Computed values

r²SCAN predicts that CdLi6F12 (#148) has a net moment of 4.00 μB/formula unit.
optB86b-vdW predicts that spinel iron chromium sulfide (#227) has a magnetic moment of 2.01 μB per formula unit.
LAK predicts that hexagonal Pd2Ge (#189) has a total magnetization of 0.00 μB per formula unit.
GGA-PBEsol gives FeCr5 (#65) a magnetic moment per formula unit of 1.76 μB.